Within r2SCAN, Mg₂CoPt₉ (P4/mmm, tetragonal) is found to have a unit cell volume of 178.9 Å³ and a number of atoms in the cell of 12.